First-principles data

formula & symmetry & functional & remark & result \\
\hline
monoclinic Sc3Te2Se & C2/m, #12 & DFT (r2SCAN) & - & 46 component of the elastic stiffness tensor in Voigt notation 20.2 GPa \\
Ti2Pt2AlSb & I-42d & DFT (r2SCAN) & - & 11 component of the elastic stiffness tensor in Voigt notation 221 GPa; 12 component of the elastic stiffness tensor in Voigt notation 118 GPa; 13 component of the elastic stiffness tensor in Voigt notation 115 GPa; 33 component of the elastic stiffness tensor in Voigt notation 217 GPa; 44 component of the elastic stiffness tensor in Voigt notation 78.0 GPa; 66 component of the elastic stiffness tensor in Voigt notation 76.6 GPa \\
monoclinic C6H4ClCu2N5 & Cc, #9 & r²SCAN+rVV10 & - & 11 component of the elastic stiffness tensor in Voigt notation 222 GPa; 12 component of the elastic stiffness tensor in Voigt notation 22.4 GPa; 13 component of the elastic stiffness tensor in Voigt notation 27.4 GPa; 22 component of the elastic stiffness tensor in Voigt notation 30.0 GPa; 23 component of the elastic stiffness tensor in Voigt notation 12.2 GPa; 33 component of the elastic stiffness tensor in Voigt notation 93.6 GPa \\
monoclinic Ca2Rh2In3Sn & Cm, #8 & DFT (r2SCAN) & - & 44 component of the elastic stiffness tensor in Voigt notation 59.9 GPa; 55 component of the elastic stiffness tensor in Voigt notation 35.9 GPa; 66 component of the elastic stiffness tensor in Voigt notation 27.1 GPa; 15 component of the elastic stiffness tensor in Voigt notation 0.6 GPa; 25 component of the elastic stiffness tensor in Voigt notation 1.2 GPa; 35 component of the elastic stiffness tensor in Voigt notation 0.7 GPa \\
rhombohedral Mg2Au4InSn & R-3m, #166 & DFT (r2SCAN) & elastically unstable & 11 component of the elastic stiffness tensor in Voigt notation 120 GPa; 12 component of the elastic stiffness tensor in Voigt notation 84.5 GPa; 13 component of the elastic stiffness tensor in Voigt notation 73.5 GPa; 33 component of the elastic stiffness tensor in Voigt notation 118 GPa; 44 component of the elastic stiffness tensor in Voigt notation 7.7 GPa; 14 component of the elastic stiffness tensor in Voigt notation -12.5 GPa \\
orthorhombic Sr2MgAsP & Cmc21, #36 & r²SCAN+rVV10 & - & 11 component of the elastic stiffness tensor in Voigt notation 102 GPa; 12 component of the elastic stiffness tensor in Voigt notation 27.8 GPa; 13 component of the elastic stiffness tensor in Voigt notation 28.8 GPa; 22 component of the elastic stiffness tensor in Voigt notation 77.9 GPa; 23 component of the elastic stiffness tensor in Voigt notation 30.9 GPa; 33 component of the elastic stiffness tensor in Voigt notation 69.9 GPa \\
orthorhombic BaAg2InGa & Imm2, #44 & DFT (r2SCAN) & - & 11 component of the elastic stiffness tensor in Voigt notation 88.5 GPa; 12 component of the elastic stiffness tensor in Voigt notation 21.6 GPa; 13 component of the elastic stiffness tensor in Voigt notation 43.3 GPa; 22 component of the elastic stiffness tensor in Voigt notation 87.0 GPa; 23 component of the elastic stiffness tensor in Voigt notation 46.6 GPa; 33 component of the elastic stiffness tensor in Voigt notation 71.6 GPa \\
orthorhombic TiIr & Cmmm, #65 & DFT (r2SCAN) & - & 11 component of the elastic stiffness tensor in Voigt notation 367 GPa; 12 component of the elastic stiffness tensor in Voigt notation 201 GPa; 13 component of the elastic stiffness tensor in Voigt notation 146 GPa; 22 component of the elastic stiffness tensor in Voigt notation 383 GPa; 23 component of the elastic stiffness tensor in Voigt notation 144 GPa; 33 component of the elastic stiffness tensor in Voigt notation 444 GPa \\
triclinic Li8Nb2O9 & P-1, #2 & DFT (r2SCAN) & - & 44 component of the elastic stiffness tensor in Voigt notation 87.8 GPa; 55 component of the elastic stiffness tensor in Voigt notation 48.7 GPa; 66 component of the elastic stiffness tensor in Voigt notation 73.9 GPa; 14 component of the elastic stiffness tensor in Voigt notation 8.4 GPa; 15 component of the elastic stiffness tensor in Voigt notation 4.3 GPa; 16 component of the elastic stiffness tensor in Voigt notation 0.6 GPa \\
trigonal PdZrTe2 & P3m1, #156 & r²SCAN+rVV10 & - & 11 component of the elastic stiffness tensor in Voigt notation 106 GPa; 12 component of the elastic stiffness tensor in Voigt notation 64.4 GPa; 13 component of the elastic stiffness tensor in Voigt notation 12.8 GPa; 33 component of the elastic stiffness tensor in Voigt notation 36.2 GPa; 44 component of the elastic stiffness tensor in Voigt notation 8.0 GPa; 14 component of the elastic stiffness tensor in Voigt notation 0.2 GPa \\
Ba3Zn2Ge4 & C2/m & DFT (r2SCAN) & - & 11 component of the elastic stiffness tensor in Voigt notation 82.7 GPa; 12 component of the elastic stiffness tensor in Voigt notation 28.0 GPa; 13 component of the elastic stiffness tensor in Voigt notation 22.1 GPa; 22 component of the elastic stiffness tensor in Voigt notation 100 GPa; 23 component of the elastic stiffness tensor in Voigt notation 23.9 GPa; 33 component of the elastic stiffness tensor in Voigt notation 96.8 GPa \\
monoclinic KNd(SO4)2·H2O & P21/c, #14 & DFT (r2SCAN) & - & 46 component of the elastic stiffness tensor in Voigt notation 7.3 GPa \\
monoclinic Cu8Ga2Al & C2/m, #12 & DFT (r2SCAN) & - & 11 component of the elastic stiffness tensor in Voigt notation 215 GPa; 12 component of the elastic stiffness tensor in Voigt notation 136 GPa; 13 component of the elastic stiffness tensor in Voigt notation 78.5 GPa; 22 component of the elastic stiffness tensor in Voigt notation 170 GPa; 23 component of the elastic stiffness tensor in Voigt notation 137 GPa; 33 component of the elastic stiffness tensor in Voigt notation 227 GPa \\
Sr5Ti4MoO15 & Cmmm & r²SCAN+U & - & 44 component of the elastic stiffness tensor in Voigt notation 107 GPa; 55 component of the elastic stiffness tensor in Voigt notation 110 GPa; 66 component of the elastic stiffness tensor in Voigt notation 118 GPa \\
BaCeI4 & C2/c & r²SCAN+U & - & 44 component of the elastic stiffness tensor in Voigt notation 12.4 GPa; 55 component of the elastic stiffness tensor in Voigt notation 11.3 GPa; 66 component of the elastic stiffness tensor in Voigt notation 5.3 GPa; 15 component of the elastic stiffness tensor in Voigt notation 3.2 GPa; 25 component of the elastic stiffness tensor in Voigt notation 2.1 GPa; 35 component of the elastic stiffness tensor in Voigt notation -0.2 GPa \\
monoclinic NpFe2Ge2 & C2/m, #12 & DFT (r2SCAN) & - & 46 component of the elastic stiffness tensor in Voigt notation 4.8 GPa \\
orthorhombic Sr3Rh4Sb4 & Immm, #71 & DFT (r2SCAN) & - & 44 component of the elastic stiffness tensor in Voigt notation 32.8 GPa; 55 component of the elastic stiffness tensor in Voigt notation 31.3 GPa; 66 component of the elastic stiffness tensor in Voigt notation 17.5 GPa \\
Mg2NiIr & Fm-3m & DFT (r2SCAN) & - & 11 component of the elastic stiffness tensor in Voigt notation 174 GPa; 12 component of the elastic stiffness tensor in Voigt notation 105 GPa; 44 component of the elastic stiffness tensor in Voigt notation 95.6 GPa \\
orthorhombic SrMg7Ag5 & Imm2, #44 & DFT (r2SCAN) & - & 44 component of the elastic stiffness tensor in Voigt notation 13.5 GPa; 55 component of the elastic stiffness tensor in Voigt notation 13.1 GPa; 66 component of the elastic stiffness tensor in Voigt notation 17.6 GPa \\
C9H9CuNO2S & P-1 & r²SCAN+rVV10 & - & 24 component of the elastic stiffness tensor in Voigt notation 0.5 GPa; 25 component of the elastic stiffness tensor in Voigt notation 2.0 GPa; 26 component of the elastic stiffness tensor in Voigt notation -0.3 GPa; 34 component of the elastic stiffness tensor in Voigt notation 0.8 GPa; 35 component of the elastic stiffness tensor in Voigt notation -4.1 GPa; 36 component of the elastic stiffness tensor in Voigt notation -0.1 GPa \\
orthorhombic YNiGaAl3 & Cmcm, #63 & DFT (r2SCAN) & - & 11 component of the elastic stiffness tensor in Voigt notation 192 GPa; 12 component of the elastic stiffness tensor in Voigt notation 44.5 GPa; 13 component of the elastic stiffness tensor in Voigt notation 74.3 GPa; 22 component of the elastic stiffness tensor in Voigt notation 182 GPa; 23 component of the elastic stiffness tensor in Voigt notation 57.7 GPa; 33 component of the elastic stiffness tensor in Voigt notation 150 GPa \\
cubic InRh4S8 & F-43m, #216 & DFT (r2SCAN) & - & 11 component of the elastic stiffness tensor in Voigt notation 97.1 GPa; 12 component of the elastic stiffness tensor in Voigt notation 69.2 GPa; 44 component of the elastic stiffness tensor in Voigt notation 29.7 GPa \\
monoclinic AgTeSe4 & P2/c, #13 & r²SCAN+rVV10 & - & 46 component of the elastic stiffness tensor in Voigt notation 1.8 GPa \\
triclinic C7H5NdO7S & P-1, #2 & r²SCAN+rVV10 & - & 11 component of the elastic stiffness tensor in Voigt notation 54.7 GPa; 12 component of the elastic stiffness tensor in Voigt notation 30.8 GPa; 13 component of the elastic stiffness tensor in Voigt notation 55.7 GPa; 22 component of the elastic stiffness tensor in Voigt notation 44.8 GPa; 23 component of the elastic stiffness tensor in Voigt notation 31.4 GPa; 33 component of the elastic stiffness tensor in Voigt notation 173 GPa \\
YSc2Te & Cmcm & r²SCAN+rVV10 & - & 11 component of the elastic stiffness tensor in Voigt notation 109 GPa; 12 component of the elastic stiffness tensor in Voigt notation 40.3 GPa; 13 component of the elastic stiffness tensor in Voigt notation 50.0 GPa; 22 component of the elastic stiffness tensor in Voigt notation 129 GPa; 23 component of the elastic stiffness tensor in Voigt notation 40.9 GPa; 33 component of the elastic stiffness tensor in Voigt notation 111 GPa \\
triclinic C10H12S4 & P-1, #2 & r²SCAN+rVV10 & - & 11 component of the elastic stiffness tensor in Voigt notation 35.9 GPa; 12 component of the elastic stiffness tensor in Voigt notation 3.5 GPa; 13 component of the elastic stiffness tensor in Voigt notation 13.9 GPa; 22 component of the elastic stiffness tensor in Voigt notation 25.4 GPa; 23 component of the elastic stiffness tensor in Voigt notation 6.4 GPa; 33 component of the elastic stiffness tensor in Voigt notation 20.8 GPa \\
tetragonal La5AsSe4 & I4/mmm, #139 & r²SCAN+rVV10 & - & 11 component of the elastic stiffness tensor in Voigt notation 125 GPa; 12 component of the elastic stiffness tensor in Voigt notation 78.9 GPa; 13 component of the elastic stiffness tensor in Voigt notation 21.3 GPa; 33 component of the elastic stiffness tensor in Voigt notation 184 GPa; 44 component of the elastic stiffness tensor in Voigt notation 21.1 GPa; 66 component of the elastic stiffness tensor in Voigt notation 82.6 GPa \\
triclinic ZnSnF4 & P-1, #2 & DFT (r2SCAN) & - & 44 component of the elastic stiffness tensor in Voigt notation 29.0 GPa; 55 component of the elastic stiffness tensor in Voigt notation 35.2 GPa; 66 component of the elastic stiffness tensor in Voigt notation 31.0 GPa; 14 component of the elastic stiffness tensor in Voigt notation -4.2 GPa; 15 component of the elastic stiffness tensor in Voigt notation 9.4 GPa; 16 component of the elastic stiffness tensor in Voigt notation -4.7 GPa \\
Mg2CdTe3 & Cc & r²SCAN+rVV10 & - & 44 component of the elastic stiffness tensor in Voigt notation 11.5 GPa; 55 component of the elastic stiffness tensor in Voigt notation 11.5 GPa; 66 component of the elastic stiffness tensor in Voigt notation 15.2 GPa; 15 component of the elastic stiffness tensor in Voigt notation 5.1 GPa; 25 component of the elastic stiffness tensor in Voigt notation -5.2 GPa; 35 component of the elastic stiffness tensor in Voigt notation -0.1 GPa \\
monoclinic Pd7Se2 & P21/c, #14 & DFT (r2SCAN) & - & 44 component of the elastic stiffness tensor in Voigt notation 35.7 GPa; 55 component of the elastic stiffness tensor in Voigt notation 30.6 GPa; 66 component of the elastic stiffness tensor in Voigt notation 53.6 GPa; 15 component of the elastic stiffness tensor in Voigt notation -4.9 GPa; 25 component of the elastic stiffness tensor in Voigt notation -3.6 GPa; 35 component of the elastic stiffness tensor in Voigt notation 4.4 GPa \\
orthorhombic Ca4CuAl3 & Pmm2, #25 & DFT (r2SCAN) & - & 44 component of the elastic stiffness tensor in Voigt notation 24.5 GPa; 55 component of the elastic stiffness tensor in Voigt notation 24.1 GPa; 66 component of the elastic stiffness tensor in Voigt notation 34.4 GPa \\
hexagonal Ba2Mg2GeSi & P-6m2, #187 & DFT (r2SCAN) & - & 11 component of the elastic stiffness tensor in Voigt notation 89.6 GPa; 12 component of the elastic stiffness tensor in Voigt notation 20.7 GPa; 13 component of the elastic stiffness tensor in Voigt notation 19.0 GPa; 33 component of the elastic stiffness tensor in Voigt notation 47.0 GPa; 44 component of the elastic stiffness tensor in Voigt notation 28.8 GPa \\